DFT results

Compound; Symmetry; Functional; Result
O4Sn3; P21/c; DFT (r2SCAN); cell volume V (14 atoms) 235.1 Å³
CaPb2MgO6; R-3; DFT (r2SCAN); "cell volume (hexagonal axes, Z = 6) 800.4 Å³; volume per atom 13.34 Å³"
ZrTiSSe3; Pm; rev-vdW-DF2; "unit-cell volume 135.9 Å³; number of formula units Z 1; volume per atom 22.64 Å³"
In6S7; P21/m; r²SCAN+rVV10; "conventional cell volume (26 atoms) 595.7 Å³; volume per atom 22.91 Å³"